Computed values

double perovskite Sr$_{2}$InSbO$_{6}$
functional: r2SCAN + spin-orbit coupling
magnitude of the valence-band spin splitting: 0.00 meV
α (VB spin splitting): 0.00 eV Å
spin splitting Δ$_{CB}$: 0.00 meV
spin-splitting strength α in the conduction band: 0.00 eV Å

K$_{3}$Mg$_{2}$CdF$_{9}$ (P$\bar{3}$m1, #164)
functional: r2SCAN + spin-orbit coupling
magnitude of the valence-band spin splitting: 0.00 meV
α (VB spin splitting): 0.00 eV Å
spin splitting Δ$_{CB}$: 0.00 meV
spin-splitting strength α in the conduction band: 0.00 eV Å

C18H26Lu2N2O20 (P-1)
functional: r2SCAN + spin-orbit coupling
magnitude of the valence-band spin splitting: 0.00 meV
α (VB spin splitting): 0.00 eV Å
spin splitting Δ$_{CB}$: 0.00 meV
spin-splitting strength α in the conduction band: 0.00 eV Å

C$_{9}$H$_{10}$N$_{4}$O$_{3}$ (P$\bar{1}$, #2)
functional: r2SCAN + spin-orbit coupling
magnitude of the valence-band spin splitting: 0.00 meV
α (VB spin splitting): 0.00 eV Å
spin splitting Δ$_{CB}$: 0.00 meV
spin-splitting strength α in the conduction band: 0.00 eV Å

BaSbO2At (Cmcm)
functional: r2SCAN + spin-orbit coupling
magnitude of the valence-band spin splitting: 0.00 meV
α (VB spin splitting): 0.00 eV Å
spin splitting Δ$_{CB}$: 0.00 meV
spin-splitting strength α in the conduction band: 0.00 eV Å

Ra(HF$_{2}$)$_{2}$ (Fddd, #70)
functional: r2SCAN + spin-orbit coupling
magnitude of the valence-band spin splitting: 0.00 meV
α (VB spin splitting): 0.00 eV Å
spin splitting Δ$_{CB}$: 0.00 meV
spin-splitting strength α in the conduction band: 0.00 eV Å

K$_{2}$Ir(NH$_{3}$)Cl$_{5}$ (Pnma, #62)
functional: r2SCAN + spin-orbit coupling
magnitude of the valence-band spin splitting: 0.00 meV
α (VB spin splitting): 0.00 eV Å
spin splitting Δ$_{CB}$: 0.00 meV
spin-splitting strength α in the conduction band: 0.00 eV Å

Sr4P2IBr (R-3m)
functional: r2SCAN + spin-orbit coupling
magnitude of the valence-band spin splitting: 0.00 meV
α (VB spin splitting): 0.00 eV Å
spin splitting Δ$_{CB}$: 0.00 meV
spin-splitting strength α in the conduction band: 0.00 eV Å

BaZnSe$_{2}$ (P4$_{2}$/m, #84)
functional: r2SCAN + spin-orbit coupling
magnitude of the valence-band spin splitting: 0.00 meV
α (VB spin splitting): 0.00 eV Å
spin splitting Δ$_{CB}$: 0.00 meV
spin-splitting strength α in the conduction band: 0.00 eV Å

Na$_{2}$PbO$_{3}$ (C2/m, #12)
functional: r2SCAN + spin-orbit coupling
magnitude of the valence-band spin splitting: 0.00 meV
α (VB spin splitting): 0.00 eV Å
spin splitting Δ$_{CB}$: 0.00 meV
spin-splitting strength α in the conduction band: 0.00 eV Å

NaTh$_{2}$P$_{3}$ (Immm, #71)
functional: r2SCAN + spin-orbit coupling
magnitude of the valence-band spin splitting: 0.00 meV
α (VB spin splitting): 0.00 eV Å
spin splitting Δ$_{CB}$: 0.00 meV
spin-splitting strength α in the conduction band: 0.00 eV Å

Sr$_{3}$MgV$_{2}$O$_{9}$ (P$\bar{3}$m1, #164)
functional: r2SCAN + spin-orbit coupling
magnitude of the valence-band spin splitting: 0.00 meV
α (VB spin splitting): 0.00 eV Å
spin splitting Δ$_{CB}$: 0.00 meV
spin-splitting strength α in the conduction band: 0.00 eV Å

KLi$_{2}$AgBr$_{4}$ (I$\bar{4}$2m, #121)
functional: r2SCAN + spin-orbit coupling
magnitude of the valence-band spin splitting: 0.00 meV
spin splitting Δ$_{CB}$: 0.00 meV

KSn(C$_{2}$O$_{4}$)F (P2$_{1}$/c, #14)
functional: r2SCAN + spin-orbit coupling
magnitude of the valence-band spin splitting: 0.00 meV
α (VB spin splitting): 0.00 eV Å
spin splitting Δ$_{CB}$: 0.00 meV
spin-splitting strength α in the conduction band: 0.00 eV Å

TlNO$_{2}$ (P3$_{1}$21, #152)
functional: r2SCAN + spin-orbit coupling
magnitude of the valence-band spin splitting: 11 meV
spin splitting Δ$_{CB}$: 35 meV
spin-splitting strength α in the conduction band: 0.25 eV Å

Sr$_{3}$CrN$_{4}$ (Pnma, #62)
functional: r2SCAN + spin-orbit coupling
magnitude of the valence-band spin splitting: 0.00 meV
α (VB spin splitting): 0.00 eV Å
spin splitting Δ$_{CB}$: 0.00 meV
spin-splitting strength α in the conduction band: 0.00 eV Å

Ag3SF (P21/c)
functional: r2SCAN + spin-orbit coupling
magnitude of the valence-band spin splitting: 0.00 meV
α (VB spin splitting): 0.00 eV Å
spin splitting Δ$_{CB}$: 0.00 meV
spin-splitting strength α in the conduction band: 0.00 eV Å

Ac$_{2}$MgH$_{8}$ (Imm2, #44)
functional: r2SCAN + spin-orbit coupling
magnitude of the valence-band spin splitting: 8 meV
spin splitting Δ$_{CB}$: 0.00 meV

C$_{10}$H$_{8}$HgI$_{2}$N$_{2}$S$_{2}$ (C2/c, #15)
functional: r2SCAN + spin-orbit coupling
magnitude of the valence-band spin splitting: 0.00 meV
α (VB spin splitting): 0.00 eV Å
spin splitting Δ$_{CB}$: 0.00 meV
spin-splitting strength α in the conduction band: 0.00 eV Å

C$_{5}$H$_{11}$N$_{2}$O$_{5}$P (P$\bar{1}$, #2)
functional: r2SCAN + spin-orbit coupling
magnitude of the valence-band spin splitting: 0.00 meV
α (VB spin splitting): 0.00 eV Å
spin splitting Δ$_{CB}$: 0.00 meV
spin-splitting strength α in the conduction band: 0.00 eV Å

La$_{2}$CrO$_{6}$ (C2/c, #15)
functional: r2SCAN + spin-orbit coupling
magnitude of the valence-band spin splitting: 0.00 meV
α (VB spin splitting): 0.00 eV Å
spin splitting Δ$_{CB}$: 0.00 meV
spin-splitting strength α in the conduction band: 0.00 eV Å

Fr$_{2}$PtSe$_{2}$ (Immm, #71)
functional: r2SCAN + spin-orbit coupling
magnitude of the valence-band spin splitting: 0.00 meV
α (VB spin splitting): 0.00 eV Å
spin splitting Δ$_{CB}$: 0.00 meV
spin-splitting strength α in the conduction band: 0.00 eV Å

CsBa$_{2}$(N$_{3}$)$_{5}$ (Pnma, #62)
functional: r2SCAN + spin-orbit coupling
magnitude of the valence-band spin splitting: 0.00 meV
α (VB spin splitting): 0.00 eV Å
spin splitting Δ$_{CB}$: 0.00 meV
spin-splitting strength α in the conduction band: 0.00 eV Å

KNa$_{2}$SbCl$_{6}$ (R3, #146)
functional: r2SCAN + spin-orbit coupling
magnitude of the valence-band spin splitting: 9 meV
spin splitting Δ$_{CB}$: 22 meV
spin-splitting strength α in the conduction band: 0.20 eV Å